solid Ni2Ga / r²SCAN / ΔV/V on formation from the elements -14.6 % / ΔfH -87.3 kJ/mol / E_hull (compound itself excluded from the hull) 8.7 kJ/mol
Ni3Sn4 with Co on 3 of 9 Ni sites and In on 5 of 12 Sn sites / r²SCAN / ΔV/V on formation from the elements -10.4 % / ΔfH -0.140 eV/atom / E_hull (compound itself excluded from the hull) 0.029 eV/atom
solid NiSn / r²SCAN / ΔV/V on formation from the elements -10.73 % / ΔfH -52.64 kJ/mol / E_hull (compound itself excluded from the hull) -3.68 kJ/mol
co-substituted Ni5Ga3 (Cu on 5/15 Ni sites, Al on 4/9 Ga sites) / r²SCAN / ΔV/V on formation from the elements -12.5 % / ΔfH -0.374 eV/atom / E_hull (compound itself excluded from the hull) 0.029 eV/atom
Ni3Sn2 with Ag on 4 of 12 Ni sites and Pb on 2 of 8 Sn sites / r²SCAN (remark: it fails the test of stability) / ΔV/V on formation from the elements -10.15 % / ΔfH -0.0675 eV/atom / E_hull (compound itself excluded from the hull) 0.1199 eV/atom
NiSb2 with 3 of 16 Sb atoms replaced by Bi / r²SCAN / ΔV/V on formation from the elements -14.2 % / ΔfH -0.150 eV/atom / E_hull (compound itself excluded from the hull) 0.035 eV/atom
Ni3Sn4 with Zn on 4 of 9 Ni sites / r²SCAN (remark: it fails the test of stability) / ΔV/V on formation from the elements -6.50 % / ΔfH -0.0959 eV/atom / E_hull (compound itself excluded from the hull) 0.058 eV/atom
co-substituted AuSn (Cu on 5/10 Au sites, Bi on 5/10 Sn sites) / r²SCAN (remark: it fails the test of stability) / ΔV/V on formation from the elements -5.18 % / ΔfH -0.0408 eV/atom / E_hull (compound itself excluded from the hull) 0.0556 eV/atom
Ni5Al3 / r²SCAN / ΔV/V on formation from the elements -9.59 % / ΔfH -431.60 kJ/mol / E_hull (compound itself excluded from the hull) -6.80 kJ/mol / elastic modulus 223.300 GPa / volume modulus of elasticity 187.8 GPa / modulus of rigidity 85.8 GPa
co-substituted Au5Sn (Pd on 4/20 Au sites, In on 2/4 Sn sites) / r²SCAN / ΔV/V on formation from the elements -5.25 % / ΔfH -0.166 eV/atom / E_hull (compound itself excluded from the hull) 0.028 eV/atom
Ni13In9 with 4 of 9 In atoms replaced by Al / r²SCAN / ΔV/V on formation from the elements -11.9 % / ΔfH -0.302 eV/atom / E_hull (compound itself excluded from the hull) 0.080 eV/atom
NiAl3 with 4 of 8 Ni atoms replaced by Ag / r²SCAN (remark: it fails the test of stability) / ΔV/V on formation from the elements 2.94 % / ΔfH -0.148 eV/atom / E_hull (compound itself excluded from the hull) 0.064 eV/atom
solid Pd2In3 / r²SCAN / ΔV/V on formation from the elements -8.15 % / ΔfH -270.5 kJ/mol / E_hull (compound itself excluded from the hull) -20.5 kJ/mol / elastic modulus 117 GPa / volume modulus of elasticity 106 GPa / modulus of rigidity 44 GPa
Ni3In7 with 1 of 6 Ni atoms replaced by Zn / r²SCAN / ΔV/V on formation from the elements -8.56 % / ΔfH -0.144 eV/atom / E_hull (compound itself excluded from the hull) 0.012 eV/atom
CuSn with 3 of 10 Cu atoms replaced by Pd / r²SCAN / ΔV/V on formation from the elements -4.79 % / ΔfH -0.212 eV/atom / E_hull (compound itself excluded from the hull) -0.0032 eV/atom
Ag5Zn8 with 2 of 16 Zn atoms replaced by Al / r²SCAN / ΔV/V on formation from the elements -0.815 % / ΔfH -0.0260 eV/atom / E_hull (compound itself excluded from the hull) 0.0074 eV/atom
co-substituted Pd3Bi (Au on 12/24 Pd sites, In on 4/8 Bi sites) / r²SCAN / ΔV/V on formation from the elements -10.2 % / ΔfH -0.245 eV/atom / E_hull (compound itself excluded from the hull) 0.048 eV/atom
Cu3Sb with 2 of 6 Sb atoms replaced by Pb / r²SCAN / ΔV/V on formation from the elements -9.70 % / ΔfH 0.129 eV/atom / E_hull (compound itself excluded from the hull) 0.12 eV/atom
NiSn with Zn on 5 of 10 Ni sites / r²SCAN / ΔV/V on formation from the elements -5.10 % / ΔfH -0.179 eV/atom / E_hull (compound itself excluded from the hull) -0.013 eV/atom
FeSn with 1 of 12 Fe atoms replaced by Co / r²SCAN / ΔV/V on formation from the elements -6.48 % / ΔfH 0.0072 eV/atom / E_hull (compound itself excluded from the hull) 0.0266 eV/atom
AuGa2 with 3 of 14 Ga atoms replaced by Zn / r²SCAN / ΔV/V on formation from the elements 3.50 % / ΔfH -0.223 eV/atom / E_hull (compound itself excluded from the hull) -0.0040 eV/atom
Cu6Sn5 with 4 of 10 Sn atoms replaced by Bi / r²SCAN (remark: it fails the test of stability) / ΔV/V on formation from the elements -8.39 % / ΔfH 0.0496 eV/atom / E_hull (compound itself excluded from the hull) 0.0779 eV/atom
Pt2Al with 2 of 16 Pt atoms replaced by Cu / r²SCAN / ΔV/V on formation from the elements -5.82 % / ΔfH -0.8835 eV/atom / E_hull (compound itself excluded from the hull) -0.0123 eV/atom
Ag3Sn with Pd on 9 of 18 Ag sites and Bi on 1 of 6 Sn sites / r²SCAN (remark: it fails the test of stability) / ΔV/V on formation from the elements -9.37 % / ΔfH -0.283 eV/atom / E_hull (compound itself excluded from the hull) 0.055 eV/atom